Computed values

- MnPuO₆H₂ (space group Cm, #8): hybrid DFT (HSE06) theoretical min. direct gap 1.91 eV
- Ba3GaO4F (space group I4/mcm): hybrid DFT (HSE06) theoretical min. direct gap 5.77 eV, theoretical band gap including spin-orbit coupling 5.67 eV
- In₄Te₃ (space group Pnnm, #58), lattice parameters and atomic positions from r2SCAN+rVV10: r2SCANh theoretical min. direct gap 0.65 eV; vs expt.: band gap 0.48 eV (In4Se3 type, orthorhombic, direct)
- Sn₃InLiCs₄ (space group P1, #1): hybrid DFT (HSE06) theoretical min. direct gap 0.94 eV, theoretical band gap including spin-orbit coupling 0.73 eV